- Rb2US2Cl4 (C2/m, no. 12): r²SCAN+rVV10 S 3p-band center vs. VBM (occupied states) -0.83 eV, Cl 3p PDOS per atom integrated over occupied states 5.4, Cl 3p-band center vs. VBM (occupied states) -2.37 eV
- ZrGeTeSe3 (Cmc2_1, no. 36): r²SCAN+rVV10 Te 5s-band center vs. VBM (occupied states) -10.99 eV, Te 5p PDOS per atom integrated over occupied states 4.0, Te 5p-band center vs. VBM (occupied states) -2.82 eV, Se 4p PDOS per atom integrated over occupied states 4.4, Se 4p-band center vs. VBM (occupied states) -3.10 eV
- LiTlRuBr6 (P312, no. 149): r²SCAN+rVV10 Br 4p-band center vs. VBM (occupied states) -2.38 eV
- Ba2ZnHfSe5 (Cmc2_1, no. 36): r²SCAN+rVV10 Se 4p-band center vs. VBM (occupied states) -2.00 eV
- Cs2CuPuI6 (C2/m): r²SCAN+U Pu 5f-band center vs. VBM (occupied states) -1.19 eV, I 5p PDOS per atom integrated over occupied states 5.4, I 5p-band center vs. VBM (occupied states) -2.01 eV
- Tl3Br7Cl (Cm, no. 8): r²SCAN+rVV10 Cl 3p-band center vs. VBM (occupied states) -3.24 eV
- TlVCl4 (I4_1/amd, no. 141): r²SCAN+U+rVV10 Cl 3p-band center vs. VBM (occupied states) -2.90 eV
- CeCr4S8 (R-3m, no. 166): r2SCAN meta-GGA S 3p-band center vs. VBM (occupied states) -2.96 eV